Within r²SCAN+U, Sr2Cu3O4I2 in I4/mmm is found to have a μ0M of 0.053 T. Within r2SCAN, Ag6ZnSn in Amm2 is found to have an imaginary part of the interband dielectric function at 0.5 eV of 89, an imaginary part of the interband dielectric function at 0.75 eV of 45, an imaginary part of the interband dielectric function at 1 eV of 32, an imaginary part of the interband dielectric function at 1.25 eV of 27, an imaginary part of the interband dielectric function at 1.5 eV of 27 and an imaginary part of the interband dielectric function at 2 eV of 12. AuAs2Te in P2/m was studied in r2SCAN, where its unscreened free-electron (Drude) plasma energy equals 8.49 eV, its lowest bare plasma energy over all polarisations equals 5.84 eV, its lowest bulk plasmon energy equals 17.50 eV, its plasmonic FOM (−Re ε/Im ε) at 633 nm equals 1.5, its solar absorptance of an opaque sample equals 20 % and its daylight transmittance of a 10 nm film equals 21 %. Li2SrCaMg2Si2N6 in C2 was studied in DD-r²SCANH, where its computed band gap equals 4.99 eV. Within r2SCAN, Ca3Ag8 in Im-3m is found to have an electronic density of states at the Fermi level N(EF) of 0.41 per eV per atom. Within r2SCAN, CoRhPt in I4mm is found to have a computed band gap with SOC of 0.00 eV. chalcopyrite-type CuPN2 was studied in rMGGAC, where its computed band gap equals 1.97 eV. Within r2SCAN, TlMn2Se4 in P2/m is found to have a modulus of rigidity of 16 GPa and a Young's modulus of 41 GPa. Within r2SCAN, BaNd2CoS5 in I4/mcm is found to have an average on-site force constant of Ba of 47 N/m, an average on-site force constant of Nd of 117 N/m, an average on-site force constant of Co of 151 N/m and an average on-site force constant of S of 103 N/m. NaHf4Zr2Al6C9Bi2 in P-3m1 was studied in r2SCAN, where its crystallographic density Dx equals 7.89 g/cm3, its energy above the convex hull of competing phases equals 53 meV atom⁻¹, its energy of cohesion equals 6.13 eV per atom and its N(EF) equals 0.22 per eV per atom. La3AlTiSe7 in P63 was studied in r²SCAN+rVV10 shifted to the HSE06 gap, where its computed onset energy in excess of the band gap Eg equals 0.03 eV, its energy at which direct absorption first reaches 10 per micrometre equals 1.34 eV, its 589 nm absorption coefficient due to k-conserving transitions equals 0.33 per μm and its ideal solar cell efficiency for a 0.5 μm thick absorber with direct absorption only equals 26.4 %. Within r²SCAN+U and HSE06, Bi3MnO7 in Pm is found to have a high-frequency relative permittivity of 7.02, an ionic dielectric constant ε_ion of 22.1, a refractive index n of 2.65, a birefringence of 0.091, a sub-gap reflectivity R of 0.204 and an electronic contribution to the polarizability of 24.3 Å³ per formula unit. Within r2SCAN, KTbP4O12 in P21 (remark: signs depend on the cell's orientation) is found to have a piezoelectric stress coefficient e14 of -0.12 C/m², a piezoelectric stress coefficient e16 of 0.05 C/m², a piezoelectric stress coefficient e21 of -0.11 C/m², a piezoelectric stress coefficient e22 of -0.34 C/m², a piezoelectric stress coefficient e23 of 0.11 C/m² and a piezoelectric stress coefficient e25 of -0.21 C/m². Bi2RuO6 in C2/m was studied in r2SCAN, where its ΔHf equals -1.17 eV per atom. PtBe5 in F-43m was studied in r2SCAN (remark: signs depend on the cell's orientation), where its piezoelectric stress coefficient e14 equals 0.17 C/m². Within r2SCAN, Ho2Ti2O7 pyrochlore is found to have a Ho phonon band center of 107 cm⁻¹, a Ti phonon band center of 278 cm⁻¹ and an O phonon band center of 425 cm⁻¹. Within r2SCAN, Zr5CAs3 in P63/mcm is found to have an interband ε2 averaged over 800–2500 nm of 37. Within RPA on RPBE's orbitals, for r²SCAN's lowest face, Li2Ni2Ga2Al in R-3m is found to have a surface energy γ (RPA) of 0.93 J/m². Zn0.52Ga0.48O1.24 glass was studied in r²SCAN with HSE06's shift (remark: a learned potential made the glass), where its refractive index at a wavelength of 633 nm equals 1.935. Within PBEsol with spin–orbit coupling, Mg2PtSi in P63/mmc is found to have an a-axis resistivity at 300 K of 10 μΩ cm and a ρc(300 K) of 89 μΩ cm. Within DD-RSH-CAM, N vacancy in MgGeN2 in I-42d is found to have a (+2/+3) CTL above the VBM of 1.02 eV, a (+2/+3) CTL below the CBM of 3.60 eV, a (+1/+2) CTL above the VBM of 1.10 eV, a (+1/+2) CTL below the CBM of 3.51 eV, a (0/+1) CTL above the VBM of 3.32 eV and a (0/+1) CTL below the CBM of 1.29 eV. La3Tl3S3TeSe2 in Cm (strained +1.8% in shear between [100] and [010]) was studied in r2SCAN, where its lowest Γ-point phonon frequency excluding acoustic modes (imaginary reported as negative) equals 29.84 cm⁻¹, its average high-frequency dielectric constant equals 6.838 and its static refractive index n(0) averaged over directions equals 2.615. Substitutional Hg on the Na site (Hg_Na) in rhombohedral NaNbO3 in R3c (1 out of 8) was studied in PBEsol, where its energy of substitution equals 4.36 eV. Within r2SCAN, HfV2O7 in Pa-3 is found to have a computed lowest direct bandgap of 3.08 eV and a computed band gap with SOC of 3.04 eV.